formula; space group; system; method; remark; result
cubic lead sulfide (100) on orthorhombic potassium aurate (010); -; -; r²SCAN+rVV10 with HSE06 band edges; -; "valence band step from KAuO2 to PbS 0.527 eV; conduction band step from KAuO2 to PbS -1.93 eV"
Ti2AgSn; P4/mmm; -; DFT (r2SCAN); -; "Ti 3d contribution to N(EF) in states per eV per Ti atom 0.47; Ag 4d contribution to N(EF) in states per eV per Ag atom 0.043; Sn 5s contribution to N(EF) in states per eV per Sn atom 0.002; Sn 5p contribution to N(EF) in states per eV per Sn atom 0.068"
ZrSn2S4Se2; Cm; +2.4% uniaxial strain along [010]; CAM-B3LYP; -; calculated minimum direct band gap 4.326 eV
LaSb3Te6; P21/m; F incorporated on the Te sublattice, 2e site (0.6, 0.25, 0.92); hybrid DFT (HSE06); further charges may be stable; "ε(−1/+1) − Ev 0.47 eV; Ec − ε(−1/+1) 0.37 eV"
CdLa2MnO6; R-3; -; optPBE-vdW; -; E_form -2.72 eV atom⁻¹
Sr2ScO3F; P4/nmm; -; r²SCAN shifted to the HSE06 gap; -; "direct absorption edge (α = 1 μm⁻¹) 6.00 eV; calculated absorption onset energy minus bandgap 0.78 eV; direct absorption edge (α = 10 μm⁻¹) 6.32 eV; 589 nm absorption coefficient due to k-conserving transitions 0.00 per μm; theoretical maximum power conversion efficiency of a 0.5 μm thick solar cell from direct absorption 0.0 %"
Y2Rh3Ge; R-3m; -; DFT (r2SCAN); -; "electric field gradient Vzz at Y 2.98 ×10²¹ V/m²; asymmetry parameter η of the Y EFG tensor 0.00; electric field gradient Vzz at Rh 8.77 ×10²¹ V/m²; asymmetry parameter η of the Rh EFG tensor 0.79; electric field gradient Vzz at Ge -6.56 ×10²¹ V/m²; asymmetry parameter η of the Ge EFG tensor 0.00"
Li2NaInI4; P2/m; -; DFT (PBEsol); -; calculated band gap 1.87 eV
SrAgSi3; I4mm; -; DFT (r2SCAN); -; "real part of the dielectric constant at a wavelength of 633 nm 2.6; Im(ε) at 633 nm 19"
BaMgAgZn2; Imm2; -; DFT (r2SCAN); -; (ρλ)_max (worst transport axis) 17.0 ×10⁻¹⁶ Ω m²
Pt4Ag2InGa; P4/mmm; -1% biaxial strain in the (001) plane; DFT (PBEsol); -; calculated band gap 0.00 eV
YbSe2; P4/nmm; -; DFT (r2SCAN); -; magnetization M 0.21 μB/atom